crystal & symmetry & method & result \\
\hline
ordered Sn$_{0.5}$Ge$_{0.5}$Te & Pm & DFT-r2SCAN & volume of the unit cell (4 atoms) 124.2 Å³ \\
Li2ScAlO4 & P-3m1 & SevenNet-0 (machine-learned potential) & volume of the unit cell (Z = 1) 91.38 Å³; volume per atom 11.42 Å³ \\